First-principles data

Ca2PH (space group No. 166); DFT-PBE; density: 2.10 g/cm³; cohesive energy: 3.22 eV/atom
GdScSi (space group P4/nmm); r2SCAN+rVV10; density: 5.55 g/cm³; energy above competing phases: 11 meV/atom; cohesive energy: 5.17 eV/atom; states at Fermi level: 0.54 per eV per atom
CsLiWO4 (space group No. 82); DFT-r2SCAN; density: 4.19 g/cm³; energy above competing phases: 75 meV/atom; cohesive energy: 5.43 eV/atom
Cs3AuPb2Ge2 (space group Pmmn); r2SCAN+rVV10; density: 6.18 g/cm³; energy above competing phases: 26 meV/atom; cohesive energy: 2.89 eV/atom
Li7CuFe2O10 (space group No. 12); r2SCAN+U; density: 3.84 g/cm³; energy above competing phases: 17 meV/atom
Ti6IrPb (space group Pm-3); DFT-r2SCAN; density: 8.46 g/cm³; energy above competing phases: 24 meV/atom; cohesive energy: 5.11 eV/atom; states at Fermi level: 0.84 per eV per atom
RhSiP (space group Pmn21); DFT-r2SCAN; density: 5.99 g/cm³; energy above competing phases: 123 meV/atom; cohesive energy: 5.07 eV/atom; states at Fermi level: 0.18 per eV per atom
HgMn3Te4 (space group No. 121); r2SCAN+rVV10; density: 5.73 g/cm³; cohesive energy: 3.08 eV/atom
NaTlF4 (space group No. 141); r2SCAN+rVV10; density: 6.63 g/cm³; cohesive energy: 3.59 eV/atom
Hf3TiNi2 (space group No. 42); DFT-PBE; density: 11.22 g/cm³; cohesive energy: 5.98 eV/atom; states at Fermi level: 1.02 per eV per atom
EuTcH8 (space group C2/m); DFT-r2SCAN; density: 5.09 g/cm³; energy above competing phases: -4 meV/atom; cohesive energy: 3.00 eV/atom
K3AuO2 (space group Ibam); DFT-r2SCAN; density: 4.70 g/cm³; cohesive energy: 3.06 eV/atom
MgMnSn (space group No. 129); DFT-r2SCAN; density: 5.23 g/cm³; energy above competing phases: -6 meV/atom; cohesive energy: 2.90 eV/atom; states at Fermi level: 0.35 per eV per atom
barite-type EuSO4; DFT-r2SCAN; density: 5.36 g/cm³; energy above competing phases: -74 meV/atom; cohesive energy: 5.10 eV/atom; vs experiment: density = 5.409 g/cm³ (BaSO4 type, X-ray diffraction)
FeBrF2 (space group No. 71); r2SCAN+U; density: 3.80 g/cm³; energy above competing phases: 57 meV/atom
Tl8B2Se6BrCl (space group No. 156); DFT-r2SCAN; density: 6.52 g/cm³; cohesive energy: 3.08 eV/atom
Cu3AcTc4O12 (space group Im-3); DFT-r2SCAN; density: 7.60 g/cm³; cohesive energy: 5.38 eV/atom; states at Fermi level: 0.392 per eV per atom
Rb2MgBiBr (space group No. 129); rev-vdW-DF2; density: 4.19 g/cm³
ZrFeAs (space group No. 62); DFT-r2SCAN; density: 7.67 g/cm³; energy above competing phases: 117 meV/atom; cohesive energy: 5.18 eV/atom; states at Fermi level: 0.34 per eV per atom
(C4H6ON3)(HSO4) (space group No. 9); r2SCAN+D4; density: 1.84 g/cm³; energy above competing phases: 96 meV/atom
LiMgSb (space group No. 216); DFT-r2SCAN; density: 3.99 g/cm³; cohesive energy: 2.39 eV/atom; states at Fermi level: 0.172 per eV per atom
scheelite-type PbWO4 (space group No. 88); r2SCAN+rVV10; density: 8.52 g/cm³; energy above competing phases: -74 meV/atom; cohesive energy: 5.92 eV/atom; vs experiment: density = 8.28 g/cm³ (tetragonal)
RuIr2Zn (space group No. 194), no spin; DFT-PBE; density: 16.13 g/cm³; cohesive energy: 5.71 eV/atom; states at Fermi level: 0.83 per eV per atom
cubic double perovskite Ba2CaMoO6; DFT-PBE; density: 5.58 g/cm³; energy above competing phases: -47 meV/atom; cohesive energy: 5.76 eV/atom